## Hg2SeTe (P-4m2, #115), ordering with P-4m2 symmetry, 67% of pairs unlike
PBEsol results
mean atomic volume: 31.8 A^3/atom